First-principles data

crystal  symmetry  system  theory  remark  result
SrGaAlSe4  P4/nbm, no. 125  electrons  HSE06 + SOC  -  absolute Seebeck coefficient S(T = 300 K) at doping level N = 1e+18 cm⁻³ -357 μV K⁻¹; absolute Seebeck coefficient S(T = 300 K) at doping level N = 1e+19 cm⁻³ -171 μV K⁻¹; absolute Seebeck coefficient S(T = 300 K) at doping level N = 1e+20 cm⁻³ -51 μV K⁻¹
SiGe (Ge fraction 0.375)/SiSn (Sn fraction 0.125) interface, pseudomorphic on Si(001)  -  -  HSE06 + SOC  -  conduction-band offset (Si$_{0.875}$Sn$_{0.125}$ minus Si$_{0.625}$Ge$_{0.375}$) -0.158 eV; valence-band offset (Si$_{0.625}$Ge$_{0.375}$ minus Si$_{0.875}$Sn$_{0.125}$) -0.098 eV; calculated E$_{g}$(Si$_{0.625}$Ge$_{0.375}$) 0.856 eV; calculated E$_{g}$(Si$_{0.875}$Sn$_{0.125}$) 0.600 eV
CaC$_{2}$  I4/mmm, No. 139  hole carriers  r2SCAN + SOC  -  absolute Seebeck coefficient S(T = 900 K) at doping level N = 1e+18 cm⁻³ 776 μV K⁻¹; absolute Seebeck coefficient S(T = 900 K) at doping level N = 1e+19 cm⁻³ 579 μV K⁻¹; absolute Seebeck coefficient S(T = 900 K) at doping level N = 1e+20 cm⁻³ 381 μV K⁻¹; absolute Seebeck coefficient S(T = 900 K) at doping level N = 1e+21 cm⁻³ 190 μV K⁻¹
Fe3GaO4F4  Pm  -  r2SCAN+U  -  V/N 10.8 Å³ per atom
X2-Lu$_{2}$SiO$_{5}$  C2/c, No. 15  -  DFT (r2SCAN)  -  energy separation ΔE to the next valence band 0.16 eV
C$_{17}$H$_{13}$NOS$_{2}$  P$\bar{1}$, No. 2  -  r2SCAN+rVV10  -  formation energy per atom -0.03 eV/atom
Mg$_{2}$PdAu$_{4}$  I4/mmm, No. 139  -  DFT (r2SCAN)  -  plasma frequency ω$_{p}$ 4.74 eV; rms electron group velocity at E$_{F}$ 7.60 ×10⁵ m/s; ρ$_{0λ}$ product 18.4 ×10⁻¹⁶ Ω m²; minimum plasma frequency 4.46 eV; largest principal plasma frequency 4.87 eV; ρλ along the most favorable axis 16.5 ×10⁻¹⁶ Ω m²
Sc$_{2}$Rh$_{4}$Pd$_{2}$B  I4/mmm, No. 139  -  DFT (r2SCAN)  -  elastic constant C$_{11}$ 325 GPa; elastic constant C$_{12}$ 113 GPa; elastic constant C$_{13}$ 147 GPa; elastic constant C$_{33}$ 276 GPa; elastic constant C$_{44}$ 80.8 GPa; elastic constant C$_{66}$ 68.2 GPa
Sc$_{5}$Mn  C2/m, No. 12  -  DFT (r2SCAN)  -  plasma frequency ω$_{p}$ 2.04 eV; rms electron group velocity at E$_{F}$ 2.20 ×10⁵ m/s; ρ$_{0λ}$ product 28.4 ×10⁻¹⁶ Ω m²; minimum plasma frequency 1.01 eV; largest principal plasma frequency 3.00 eV; ρλ along the most favorable axis 13.7 ×10⁻¹⁶ Ω m²
BaAgBiTe$_{3}$  P2$_{1}$/m, No. 11  -  r2SCAN + SOC  The undoped crystal's own electrons and holes change the coefficient by 10 μV/K or more up to 10¹⁸ per cm³ at 300 K, up to 10¹⁹ at 600 K and up to 10²⁰ at 900 K, and the second set's often at heavier doping and lower temperature too. Those values, of which some even have their sign reversed, hang on the gap, and on giving electrons and holes the same relaxation time. r2SCAN usually makes a gap too narrow. HSE06 gives these bands a gap of 0.54 eV  undoped Seebeck coefficient at 300 K -292 μV K⁻¹; undoped Seebeck coefficient at 600 K -162 μV K⁻¹; undoped Seebeck coefficient at 900 K -117 μV K⁻¹
MnPtSe$_{4}$  C2/m, No. 12  ultrathin sheet, 1L  DFT (LDA)  not the ground state  surface ionization energy 5.45 eV
SrIn$_{2}$P$_{2}$  P6$_{3}$/mmc, No. 194  -  HSE06 + SOC  -  relaxation-time-normalized electrical conductivity of the undoped crystal at 600 K 9.6e-05 ×10¹⁸ per Ω m s; relaxation-time-normalized electrical conductivity of the undoped crystal at 900 K 0.0060 ×10¹⁸ per Ω m s
a-As$_{10}$Sb$_{53}$Te$_{30}$S$_{7}$  -  -  r2SCAN+rVV10  a learned potential made the glass  mass density (ρ) 5.744 g cm⁻³; elastic modulus 23.955 GPa; average atomic coordination 2.800; avg. bond length 2.819 angstrom; energy of formation 0.038 eV/atom
LaCuO$_{3}$  Ama2, No. 40  -  DFT (r2SCAN)  -  mean LO phonon frequency ω$_{LO}$ 46 meV
Ba$_{4}$Ti$_{4}$O$_{11}$  P4/mmm, No. 123  -  DFT (r2SCAN)  -  V/N 13.6 Å³ per atom
Na2InAlF6  R3  -  DFT (r2SCAN)  -  electron mass m* in the basal (ab) plane 1.1 m0; conduction-band effective mass along c 0.70 m0